Computed values

NiNdO₂ [P4/mmm] by r2SCAN+U → resistivity–mean free path product along the worst axis 122 ×10⁻¹⁶ Ω m²
CuHoGe [P6₃mc] by DFT-r2SCAN → energy below which phonons contribute half of the electrical resistivity at 77 K 14 meV
Ti (101̄1)/RuO₂ (101) junction by r2SCAN+rVV10 → ideal work of separation 7.11 J/m², shortest nearest-neighbor distance across the interface 1.84 Å, work function difference (Ti minus RuO₂) -1.49 eV
(001)-oriented UNd₂S₅ surface [Pnma], top layer S, then 3 S, from the bulk band edges by DFT-r2SCAN (remark: 4f levels left out) → conduction band minimum below the vacuum level 4.90 eV
BiSr₂Tl₃O₈ [R3m] by DFT-HSE06 → computed energy gap 2.36 eV
Mo [Im-3m], neutral Mo vacancy, Mo-rich by DFT-r2SCAN → E_f (unrelaxed) 3.11 eV, Δμ_tot 0.0 μ_B
Mo₇W₅ [P2/m], +1% equibiaxial strain in (001) by PET-OMat-S (machine-learned potential) → E(ε) − E(0) 4.419 meV atom⁻¹, mean in-plane stress σ∥ (positive = tensile) 4.396 GPa
CuYCaSe₃ [Cmcm] by DFT-r2SCAN → average QTAIM charge of Ca 1.53 e, average QTAIM charge of Y 1.94 e, average QTAIM charge of Cu 0.27 e, average QTAIM charge of Se -1.25 e